MnRu2Co [Imm2] by PET-OMat-S (machine-learned potential) -> volume of the unit cell 102.8 Å³, number of formula units Z 2, volume per atom 12.85 Å³
ZrSe2 [P63mc] by rVV10 -> volume of the unit cell (6 atoms) 158.7 Å³